Measured properties

- Ca3N2 (α (D5_3), Ia-3, 80 atoms per cell, high-temperature modification): cell volume (experimental) 1482 Å³